Simulation summary

Calculations on TlLuZrF₁₀ (P2₁) with DFT-r2SCAN yield a total (electronic + ionic) dielectric constant of 6.8.